[PET-MAD-S 1.6 (machine-learned potential)] Y3PtPd2Sn3 [P-62m]: unit cell volume (Z = 1) = 195.8 Å³, volume per atom = 21.75 Å³
[DFT-PBEsol] CsPbBr2I [Amm2]: unit cell volume = 872.6 Å³, number of formula units Z = 4
[DFT-PBEsol] Mg6RhAg [I4/mmm]: unit cell volume (Z = 2) = 304.3 Å³, volume per atom = 19.02 Å³
[DFT-PBE] CoRu3Si8 [Cmmm]: unit cell volume = 344.3 Å³, number of atoms in the cell = 24
[DFT-PBE] NaYF4 [R-3m]: unit cell volume (hexagonal axes) = 260.4 Å³, number of atoms in the cell = 18
[PET-MAD-S 1.6 (machine-learned potential)] TiRhAl2 [P3m1]: unit cell volume (Z = 1) = 61.40 Å³, volume per atom = 15.35 Å³
[r2SCAN+rVV10] Cu3Sn2Si3P6 [I-43m]: unit cell volume (Z = 4) = 995.7 Å³
[r2SCAN+D4] YSc3Hf5Ge8Se24 [Cm]: unit cell volume = 2089 Å³, number of formula units Z = 2, volume per atom = 25.48 Å³
[BEEF-vdW] 1T-PdSe2 [P-3m1]: unit cell volume (Z = 1) = 63.82 Å³
[DFT-PBEsol] HfNbNiSi3 [Amm2]: unit cell volume = 179.9 Å³, number of formula units Z = 2
[DFT-PBEsol] fcc Zr: unit cell volume = 88.96 Å³, number of atoms in the cell = 4
[DFT (LDA)] B2 PdAl: unit cell volume (2 atoms) = 27.48 Å³, volume per atom = 13.74 Å³
[r2SCAN+rVV10] RaSrCaFeO6 [F-43m]: unit cell volume (40 atoms) = 545.3 Å³, volume per atom = 13.63 Å³
[DFT (LDA)] WSSe [P3m1]: unit cell volume (3 atoms) = 54.36 Å³
[DFT-HSE06] Ba2YO3F [P4/nmm]: unit cell volume = 259.9 Å³, number of formula units Z = 2
[DFT-r2SCAN] YCuTe2 [Pnma]: unit cell volume = 455.0 Å³, number of formula units Z = 4
[DFT-HSE06] Y2PdGe [Amm2]: unit cell volume (8 atoms) = 183.2 Å³
[DFT-r2SCAN] Mg2Rh4GaGe [P4/mmm]: unit cell volume (Z = 1) = 110.6 Å³
[BEEF-vdW] ReB4 [P6_3/mmc]: unit cell volume (Z = 2) = 80.90 Å³
[DFT-PBEsol] Cd2Mg3S2Te3 [R3m]: unit cell volume (hexagonal axes, 30 atoms) = 882.6 Å³
[optB88-vdW] AgYF2I2 [R3m]: unit cell volume (hexagonal axes) = 491.0 Å³, number of formula units Z = 3, volume per atom = 27.28 Å³
[DFT-HSE06] Cu2SiSe3 [Cmc2_1]: unit cell volume = 506.6 Å³, number of atoms in the cell = 24
[DFT-r2SCAN] Rh4GeAs3 [Pm]: unit cell volume = 123.5 Å³, number of atoms in the cell = 8
[r2SCAN+U] MnTi2GeO6 [R3]: unit cell volume (hexagonal axes, 30 atoms) = 351.3 Å³, volume per atom = 11.71 Å³
[r2SCAN+rVV10] BiMnIn2S6 [P2_1/m]: unit cell volume (20 atoms) = 485.6 Å³, volume per atom = 24.28 Å³
[DFT-PBEsol] Sn4Cd2Te5S [Cmmm]: unit cell volume = 692.5 Å³, number of atoms in the cell = 24
[optB86b-vdW] TlOCl [P4/nmm]: unit cell volume (Z = 2) = 104.6 Å³
[DFT-r2SCAN] La6MgZn2 [Immm]: unit cell volume = 1146 Å³, number of atoms in the cell = 36
[PBEsol+D4] RbNaTeI6 [P312]: unit cell volume = 392.2 Å³, number of atoms in the cell = 9, volume per atom = 43.58 Å³
[TPSS] RuIrCo [Pmm2] (remark: doubtful): unit cell volume (6 atoms) = 77.24 Å³
[SevenNet-0 (machine-learned potential)] CdHgSe2 [P-4m2]: unit cell volume = 121.9 Å³, number of formula units Z = 1
[DFT-r2SCAN] Na15Sc2Se3 [R-3m]: unit cell volume (hexagonal axes) = 2026 Å³, number of formula units Z = 3, volume per atom = 33.76 Å³